C6H16Cu2N2O12 (P-1) by r2SCAN+rVV10 → elastic constant C11 35.1 GPa, elastic constant C12 16.4 GPa, elastic constant C13 23.6 GPa, elastic constant C22 41.2 GPa, elastic constant C23 25.5 GPa, elastic constant C33 46.9 GPa
Mg3VN2Se2 (Pca2_1) by r2SCAN+rVV10 → density 3.96 g/cm³, decomposition energy (negative if stable) 69 meV per atom, cohesive energy (E_coh) 4.47 eV per atom
Zn6TeS5 (P31m) by PBEsol → m_e* 0.16 m_0
Pr4Mn2As5 (praseodymium manganese arsenide) (P-3m1) by r²SCAN → Pr 5d contribution to N(E_F) in states per eV per Pr atom 0.37, Mn 3d contribution to N(E_F) in states per eV per Mn atom 0.44, As 4s contribution to N(E_F) in states per eV per As atom 0.001, As 4p contribution to N(E_F) in states per eV per As atom 0.064
La5MgZn4 (P4/mmm) by r²SCAN → elastic constant C11 65.3 GPa, elastic constant C12 36.9 GPa, elastic constant C13 35.5 GPa, elastic constant C33 59.3 GPa, elastic constant C44 36.0 GPa, elastic constant C66 35.6 GPa
Ba4HfTi3O12 (barium hafnium titanium oxide) (I4mm), n-type conduction by HSE06 + spin-orbit coupling → Seebeck coefficient at 900 K and a carrier concentration of 1e+18 cm⁻³ -694 μV K⁻¹, Seebeck coefficient at 900 K and a carrier concentration of 1e+19 cm⁻³ -496 μV K⁻¹, Seebeck coefficient at 900 K and a carrier concentration of 1e+20 cm⁻³ -305 μV K⁻¹, Seebeck coefficient at 900 K and a carrier concentration of 1e+21 cm⁻³ -151 μV K⁻¹
Ti-Ga-Sn compound Ti4GaSn (C2/m) by r²SCAN → DOS at the Fermi level (SOC included) 0.57 per eV per atom
SrSiN2 (P2_1/c), (100) surface by the study of adsorption in HSE06 (starting from r2SCAN's structures) → DFT-HSE06 adsorption energy of atomic oxygen 1.46 eV, DFT-HSE06 adsorption energy of atomic sulfur -0.43 eV, ΔΔE_ads(O − S) from HSE06 hybrid DFT 1.89 eV